First-principles data

| Formula | Symmetry | Case | Theory | Remark | Result |
|---|---|---|---|---|---|
| trigonal Ba2SrSi6O12N2 | P-3 | - | r2SCAN | - | electron density of states mass 0.49 m_e; effective density of conduction states at 300 K 8.7e+18 per cm³; distance to the next conduction band 1.34 eV; hole mass 3.6 m_e; hole density of states mass 3.4 m_e; effective density of valence states at 300 K 1.6e+20 per cm³ |
| monoclinic Bi2ZnTiO6 (bismuth zinc titanate) | Pc | - | HSE06 | - | calculated band gap 3.26 eV |
| Ba4FeNbO8 | P21/c | - | r²SCAN+U | - | electrons per atom (filled shells, O 2p) 5.2; band centre from the valence band top (filled shells, O 2p) -2.06 eV |
| YMn2AlO2(BO3)2 | Pc | - | r²SCAN+U | - | shear modulus 56.4 GPa; Young's modulus 149 GPa; Poisson ratio 0.32; density 4.12 g/cm³; hydrostatic bulk modulus 136 GPa; universal anisotropy index 0.61 |
| HfGe4Bi5 | Pm | - | r²SCAN+rVV10 | - | density 9.05 g/cm³; energy above competing phases 102 meV/atom; cohesive energy 3.62 eV/atom; states at Fermi level 0.26 per eV per atom |
| monoclinic CuZnGaSe3 | Cm | - | r2SCAN | - | electron density of states mass 0.096 m_e; effective density of conduction states at 300 K 7.4e+17 per cm³; distance to the next conduction band 1.85 eV; hole mass 0.62 m_e; hole density of states mass 2.0 m_e; effective density of valence states at 300 K 7.3e+19 per cm³ |
| rhombohedral RbNa2SbBr6 | R3 | - | r²SCAN shifted to the HSE06 gap+SOC | - | refractive index at 589 nm (across c) 2.05; refractive index at 589 nm (along c) 2.04 |
| orthorhombic ZrV2C2 | Immm | - | PBEsol | - | lowest optical phonon at the zone centre (negative if imaginary) 187.5 cm⁻¹ |
| Pt3V on a-Al2O3 | - | - | r²SCAN with HSE06 band edges | a learned potential made the glass; doubtful | hole barrier 3.54 eV |
| glassy hafnium zirconium tantalum silicon oxide (Zr/(Hf+Zr+Ta+Si) = 0.23, Ta/(Hf+Zr+Ta+Si) = 0.15, Si/(Hf+Zr+Ta+Si) = 0.05) | - | - | r²SCAN+rVV10 | a learned potential made the glass | harmonic heat capacity (100 K) 0.128 J/(g K); harmonic heat capacity (150 K) 0.192 J/(g K); harmonic heat capacity (200 K) 0.243 J/(g K); harmonic heat capacity (250 K) 0.281 J/(g K); harmonic heat capacity (300 K) 0.309 J/(g K); harmonic heat capacity (400 K) 0.346 J/(g K) |
| orthorhombic Li4GeO4 (lithium orthogermanate) | Cmcm | Mg replacing Li, crystallographic site 8e, x/a = 0.16, y/b = 0, z/c = 0 | r²SCAN with HSE06 band edges | - | transition level above valence band (+1/-1) 5.58 eV; transition level below conduction band (+1/-1) 0.61 eV |
| orthorhombic Pd3Ag | Pmm2 | - | HSE06 | - | calculated band gap 0.00 eV |
| C13H8BrNO3S | P-1 | - | r²SCAN+rVV10 | - | electrons per atom (filled shells, C 2p) 2.7; band centre from the valence band top (filled shells, C 2p) -4.72 eV; electrons per atom (filled shells, H 1s) 0.7; band centre from the valence band top (filled shells, H 1s) -5.85 eV; electrons per atom (filled shells, O 2p) 4.4; band centre from the valence band top (filled shells, O 2p) -3.36 eV |
| orthorhombic IrCo2RuSi4 | Pmmm | - | PET-OMat-S (machine-learned potential) | without LO-TO splitting | highest zone-center phonon 379 cm⁻¹ |
| orthorhombic Ba2ScAlS5 | Cmc21 | - | r²SCAN+rVV10 | - | calculated least direct gap slope with log volume 1.05 eV; hydrostatic bulk modulus 49.1 GPa |
| NaAlO2 | P63/mmc | on the lattice of AgAlO2 | MS-PBEl | - | electron effective mass 0.39 electron masses |